DFT results

formula  space group  case  method  result
ordered Ga₀.₆Al₀.₄N  I4̄m2  -  PET-OMat-S (machine-learned potential)  softest optical mode frequency at q = 0 (negative if unstable) 135.5 cm-1
TaGaF₆  Fm3̄m  -  SevenNet-l3i5 (machine-learned potential)  softest optical mode frequency at q = 0 (negative if unstable) 34.51 cm-1
RbNa2SbO4  I-42m  -  MACE-MPA-0+D3(BJ) (machine-learned potential)  softest optical mode frequency at q = 0 (negative if unstable) 98.09 cm-1
In₂Al₅P₃As₄  R3m  uniaxial ε_[0001] = -4.5%, ε⊥ = 0  DFT (PBEsol)  softest optical mode frequency at q = 0 (negative if unstable) 34.33 cm-1; average electronic part of the relative permittivity 9.577; long-wavelength index of refraction (isotropic average) 3.095